compound & space group & method & remark & result \\
\hline
monoclinic aluminium thiophosphate & C2/m & rVV10 & - & unit cell volume 498.5 Å³; number of atoms in the cell 24 \\
monoclinic MgSeF & C2/m & GGA-PBEsol & - & unit cell volume (12 atoms) 229.3 Å³ \\
orthorhombic TlKGeCl5Br & Imm2 & GGA-PBEsol & - & cell volume V (Z = 2) 470.3 Å³ \\
monoclinic Ga2Ba3Si4 & C2/m & r2SCAN meta-GGA & - & volume of the conventional unit cell (Z = 2) 469.8 Å³ \\
Nb4Ir4Ga2BiSb & I-4 & HSE06 hybrid DFT & - & cell volume V (Z = 2) 456.1 Å³ \\
rhombohedral InTiBr6 & R-3 & r2SCAN meta-GGA & - & unit cell volume (hexagonal axes) 687.9 Å³; number of atoms in the cell 24 \\
monoclinic YNaCS & C2/m & r2SCAN+rVV10 & - & cell volume V (16 atoms) 294.9 Å³; volume per atom 18.43 Å³ \\
monoclinic ScLuLi4K2Sb4 & C2/m & r2SCAN meta-GGA & - & conventional cell volume 632.2 Å³; number of formula units Z 2 \\
trigonal Sn3S2Se4 & P3m1 & MACE-MPA-0+D3(BJ) (machine-learned potential) & - & unit cell volume (9 atoms) 221.6 Å³ \\
orthorhombic Li4Cs2Br3Cl3 & I222 & HISS+SOC & - & unit cell volume (Z = 2) 658.9 Å³ \\
Ta2NbAsSb2 & Amm2 & TM & - & cell volume V (12 atoms) 232.8 Å³ \\
ferroelectric lithium metatantalate & - & r2SCAN meta-GGA & - & volume of the unit cell (hexagonal axes) 315.3 Å³; number of atoms in the cell 30 \\
PtSeBr & C2/m & rev-vdW-DF2 & doubtful: it relaxed to a cell whose proportions differ from the given one's by over 8% & conventional cell volume 302.2 Å³; number of formula units Z 4 \\
rhombohedral BAl5N6 & R32 & MACE-MPA-0+D3(BJ) (machine-learned potential) & - & unit cell volume (hexagonal axes) 342.0 Å³; number of formula units Z 3 \\
cubic Ga3AlP4 & P-43m & PET-MAD-S 1.6 (machine-learned potential) & - & volume of the conventional unit cell 162.5 Å³; number of formula units Z 1 \\
rhombohedral Co17Hf2 & R-3m & r2SCAN meta-GGA & - & unit-cell volume (hexagonal axes) 681.1 Å³; number of formula units Z 3 \\